Calculated properties

[r²SCAN, harmonic] Sc4Si3Se in Cmcm: ratio of the lowest phonon gap's upper edge to its lower (1 if there is no gap) by r2SCAN = 1, zero-point energy by r2SCAN = 43.5 meV per atom, vibrational entropy at 298 K by r2SCAN = 200.0 J/(mol K)
[r2SCAN] IrPt2 in P-3m1: energy above hull = 62 meV/atom, cohesive energy = 6.10 eV/atom, states at Fermi level = 1.46 per eV per atom, unenhanced Sommerfeld coefficient = 10.32 mJ/(mol K²), density = 21.61 g/cm³, formation energy with spin-orbit coupling = 0.061 eV/atom
[r2SCAN] Cu7In3: volume change on forming from the elements = -9.40 %, heat of formation = -36.6 kJ/mol, energy above competing phases = -15.3 kJ/mol, Young's modulus = 123.800 GPa, bulk modulus = 117.7 GPa, shear modulus = 46.7 GPa
[r2SCAN] ZrFe6Al6 in Immm: energy above hull = 0.0 meV/atom, cohesive energy = 4.60 eV/atom, states at Fermi level = 0.45 per eV per atom, unenhanced Sommerfeld coefficient = 13.8 mJ/(mol K²), density = 5.48 g/cm³
[r2SCAN] HfZrRu in I4mm: energy above hull = 104 meV/atom, cohesive energy = 6.59 eV/atom, states at Fermi level = 0.91 per eV per atom, unenhanced Sommerfeld coefficient = 6.48 mJ/(mol K²), density = 10.94 g/cm³, formation energy with spin-orbit coupling = -0.477 eV/atom
[r²SCAN+rVV10] AgHg2InSe4 in I-42m: energy above hull = 13 meV/atom, cohesive energy = 2.63 eV/atom, states at Fermi level = 0.003 per eV per atom, unenhanced Sommerfeld coefficient = 0.056 mJ/(mol K²), density = 6.89 g/cm³, formation energy with spin-orbit coupling = -0.368 eV/atom
[r2SCAN] Mg3Pd2AgIn3 in P-62m: energy above hull = 36 meV/atom, cohesive energy = 2.99 eV/atom, states at Fermi level = 0.31 per eV per atom, unenhanced Sommerfeld coefficient = 6.57 mJ/(mol K²), density = 7.13 g/cm³
[PBEsol+DMFT] CoZn8 in P-62m: electronic heat capacity coefficient γ = 16.686 mJ/(mol K²)